First-principles data

HSEsol run on FeMn4Ge3 (P4/mmm) (remark: doubtful) finished: volume of the unit cell = 124.5 Å³, number of formula units Z = 1
r²SCAN+U run on MnOF (R-3m) finished: volume of the unit cell (hexagonal axes) = 182.7 Å³, number of formula units Z = 6, volume per atom = 10.15 Å³
PBEsol run on Zn₅Se₂Te₃ (I4̄m2, tetragonal) finished: volume of the unit cell = 512.4 Å³, number of formula units Z = 2
PBEsol run on Fr₅CuO₂S (P4/mmm, tetragonal) finished: volume of the unit cell (Z = 1) = 327.1 Å³
PET-OMAD-S (machine-learned potential) run on bcc chromium finished: volume of the unit cell (2 atoms) = 22.20 Å³, volume per atom = 11.10 Å³
r2SCAN run on RuSe2 (Pnnm) finished: volume of the unit cell (6 atoms) = 110.3 Å³
r²SCAN+rVV10 run on K₂Y₄Sn₂S₁₁ (P4/ncc, tetragonal) finished: volume of the unit cell = 2071 Å³, number of atoms in the cell = 76, volume per atom = 27.25 Å³
MACE-MPA-0 (machine-learned potential) run on Ti₄IrNi₃ (P4/mmm, tetragonal) finished: volume of the unit cell = 112.5 Å³, number of atoms in the cell = 8
r²SCAN+rVV10 run on Cs₃Y₂PuSe₆ (C2/m, monoclinic) finished: volume of the unit cell = 781.4 Å³, number of atoms in the cell = 24, volume per atom = 32.56 Å³
PBE+D3 run on ZnSe (zinc selenide) finished: volume of the unit cell = 186.9 Å³, number of formula units Z = 4
HSE12+SOC run on La₁₂Sn₃Al (P4/mmm, tetragonal) finished: volume of the unit cell (16 atoms) = 515.6 Å³, volume per atom = 32.23 Å³
r²SCAN+rVV10 run on Y₂Sc₂ZrP₃ (P3̄m1, trigonal) finished: volume of the unit cell (Z = 1) = 183.5 Å³, volume per atom = 22.94 Å³
SevenNet-0 (machine-learned potential) run on RuCoNi (P3m1, trigonal) finished: volume of the unit cell (Z = 2) = 72.94 Å³
r2SCAN run on ScMn5Pt6 (Cmmm) finished: volume of the unit cell = 363.8 Å³, number of atoms in the cell = 24, volume per atom = 15.16 Å³
PBEsol run on TaRuCu4 (F-43m) finished: volume of the unit cell (Z = 4) = 297.4 Å³
r²SCAN+SOC run on CaTi₂In₄ (I4/mmm, tetragonal) finished: volume of the unit cell (Z = 2) = 309.5 Å³
PET-OMat-S (machine-learned potential) run on Ga₃GeCN₃ (Pm, monoclinic) finished: volume of the unit cell (8 atoms) = 95.05 Å³, volume per atom = 11.88 Å³
r2SCAN run on ThFe₂GeC (P6₃/mmc, hexagonal) finished: volume of the unit cell = 161.5 Å³, number of atoms in the cell = 10
GAM run on 3C-SiC (F-43m) finished: volume of the unit cell (Z = 4) = 81.99 Å³, volume per atom = 10.25 Å³
PBEsol+D3(BJ) run on Cs₆KRbBr₄I₄ (C2/m, monoclinic) finished: volume of the unit cell = 1455 Å³, number of formula units Z = 2
r²SCAN+rVV10 run on Sr₂CaPBi (P4/mmm, tetragonal) finished: volume of the unit cell (Z = 1) = 178.4 Å³
PET-OMAD-S+D3(BJ) (machine-learned potential) run on In₂PI (R3m, rhombohedral) finished: volume of the unit cell (hexagonal axes, Z = 3) = 372.6 Å³
rev-vdW-DF2 run on AgPdCuSn (I4̄m2, tetragonal) finished: volume of the unit cell (8 atoms) = 135.3 Å³
r²SCAN+D4 run on YNiAl₂ (Cmcm, orthorhombic) finished: volume of the unit cell = 280.8 Å³, number of formula units Z = 4
PET-OMat-S (machine-learned potential) run on beta-strontium disilicide finished: volume of the unit cell (Z = 4) = 276.5 Å³
PBE run on Ca4Cu2PbBi (R-3m) finished: volume of the unit cell (hexagonal axes) = 642.1 Å³, number of atoms in the cell = 24
r²SCAN+D4 run on Hf₂Bi (C2/m, monoclinic) finished: volume of the unit cell = 280.1 Å³, number of formula units Z = 4
PBEsol run on HfRu₂MoO₈ (P2/m, monoclinic) finished: volume of the unit cell (Z = 1) = 132.8 Å³, volume per atom = 11.07 Å³
r2SCAN run on FrZnGaF₆ (Imma, orthorhombic) finished: volume of the unit cell (Z = 4) = 556.2 Å³
r2SCAN run on WMoCr2 (P4/mmm) finished: volume of the unit cell = 54.52 Å³, number of atoms in the cell = 4
PBEsol run on AlIn₂P₃ (P6₃22, hexagonal) finished: volume of the unit cell (12 atoms) = 230.2 Å³
optB88-vdW run on Ge₃Si₃N₈ (Imm2, orthorhombic) finished: volume of the unit cell = 266.8 Å³, number of formula units Z = 2